GFN1-xTB (tight binding) predicts that ZrSi7C8 (Pm, no. 6) has a volume of the unit cell of 189.8 Å³ and a number of formula units Z of 1.
r2SCAN gives Cd5Se3Te2 (R3m, no. 160) a unit cell volume (hexagonal axes) of 939.6 Å³ and a number of formula units Z of 3.
r2SCAN+D4 gives Au3AsSe4 (I-42m, no. 121) a volume of the conventional unit cell (16 atoms) of 404.6 Å³.
r2SCAN gives LuPaPt2 (Amm2, no. 38) a unit cell volume (8 atoms) of 171.4 Å³.
PBEsol predicts that TiHf2VO8 (C222, no. 21) has a cell volume V of 298.7 Å³ and a number of atoms in the cell of 24.
PBEsol predicts that aluminum monotelluride (Fm-3m, no. 225) has a unit cell volume (8 atoms) of 193.8 Å³.
r2SCAN predicts that chromium trifluoride (R-3c, no. 167) has a volume of the conventional unit cell (hexagonal axes) of 276.0 Å³, a number of atoms in the cell of 24 and a volume per atom of 11.50 Å³.
r2SCAN gives CaPd2Sn (Fm-3m) a volume of the unit cell of 303.8 Å³, a number of formula units Z of 4 and a volume per atom of 18.99 Å³.